We ran r2SCAN on Y$_{3}$SiN$_{4}$H (space group #140) and found that its unit cell volume (Z = 4) is 428.8 Å³. When CeSc2WO8 (space group Cmmm) is calculated with r2SCAN, the unit cell volume (Z = 2) is 303.1 Å³. When ordered In$_{0.5}$Ga$_{0.5}$As$_{0.25}$Sb$_{0.25}$P$_{0.5}$ (space group #6) is calculated with HSE06, the unit cell volume is 205.3 Å³ and the number of atoms in the cell is 8. When Sc$_{4}$O (space group #221) is calculated with r2SCAN, the unit cell volume (5 atoms) is 95.35 Å³. When TiMoSi$_{2}$C$_{4}$ (space group #156) is calculated with HISS, the unit cell volume (8 atoms) is 91.53 Å³. We ran r²SCAN+U on Cu$_{3}$HfTa$_{3}$O$_{11}$ (space group #167) and found that its unit cell volume (hexagonal axes) is 1285 Å³ and its number of atoms in the cell is 108. We ran HSE06 on AgSbSn2 (space group P4/mmm) and found that its unit cell volume is 98.95 Å³ and its number of atoms in the cell is 4. We ran r²SCAN+D3(BJ) on GeC (space group Imm2) and found that its unit cell volume (16 atoms) is 242.6 Å³.